DFT results

According to r2SCAN meta-GGA, O12Se3WY2 [P-1, No. 2] has a hole mass (at 26° from the normal to the ac plane) of 3.9 m_e, a hole mass (at 18° from [10−1]) of 6.7 m_e and a hole mass (at 16° from [111]) of 8.0 m_e.

At the r2SCAN meta-GGA level, GaIO6Pb [P312, No. 149] shows a hole mass (in the ab plane) of 0.92 m_e and a hole mass (along c) of 0.48 m_e.